DFT results

With DFT-r2SCAN, we obtain for VMnIrAl (space group F-43m, cubic) a real part of the relative permittivity at 633 nm of 30 and an imaginary dielectric function ε<sub>2</sub>(633 nm) of 54.
With r2SCAN+rVV10, we obtain for Zr2TaTe6 (space group C2/m) a real part of the relative permittivity at 633 nm of 1.6 and an imaginary dielectric function ε<sub>2</sub>(633 nm) of 6.4.
With r2SCAN+rVV10, we obtain for PtSnBi<sub>3</sub> (space group C2/m, monoclinic) a real part of the relative permittivity at 633 nm of -8.3 and an imaginary dielectric function ε<sub>2</sub>(633 nm) of 36.
Calculations on Fe<sub>3</sub>GaAl (space group R-3m, rhombohedral) with DFT-r2SCAN yield a real part of the relative permittivity at 633 nm of -4.1 and an imaginary dielectric function ε<sub>2</sub>(633 nm) of 25.
With r2SCAN+rVV10, we obtain for Ag<sub>3</sub>GeTe<sub>4</sub> (space group I-42m, tetragonal) a real part of the relative permittivity at 633 nm of 2.9 and an imaginary dielectric function ε<sub>2</sub>(633 nm) of 5.2.
With DFT-r2SCAN, we obtain for Zr<sub>3</sub>AuC<sub>2</sub> (space group P6<sub>3</sub>/mmc, hexagonal) a real part of the relative permittivity at 633 nm of 2.3 and an imaginary dielectric function ε<sub>2</sub>(633 nm) of 16.
With DFT-r2SCAN, we obtain for Sr<sub>3</sub>Pd<sub>2</sub>Sn<sub>9</sub> (space group Immm, orthorhombic) a real part of the relative permittivity at 633 nm of -5.9 and an imaginary dielectric function ε<sub>2</sub>(633 nm) of 21.
Calculations on Pd<sub>2</sub>AgAu (space group R3m, rhombohedral) with DFT-r2SCAN yield a real part of the relative permittivity at 633 nm of -12 and an imaginary dielectric function ε<sub>2</sub>(633 nm) of 16.
Calculations on ScHfMn<sub>4</sub> (space group F-43m, cubic) with DFT-r2SCAN yield a real part of the relative permittivity at 633 nm of -2.1 and an imaginary dielectric function ε<sub>2</sub>(633 nm) of 22.
Calculations on Hf<sub>7</sub>Co<sub>2</sub>Bi<sub>2</sub> (space group Imm2, orthorhombic) with DFT-r2SCAN yield a real part of the relative permittivity at 633 nm of 4.8 and an imaginary dielectric function ε<sub>2</sub>(633 nm) of 17.
Calculations on Sc5Ni2PtIn2 (space group P4/mbm) with DFT-r2SCAN yield a real part of the relative permittivity at 633 nm of -0.68 and an imaginary dielectric function ε<sub>2</sub>(633 nm) of 16.
With DFT-r2SCAN, we obtain for Sr<sub>2</sub>Au<sub>4</sub>Zn<sub>3</sub>Al (space group P-4m2, tetragonal) a real part of the relative permittivity at 633 nm of -15 and an imaginary dielectric function ε<sub>2</sub>(633 nm) of 17.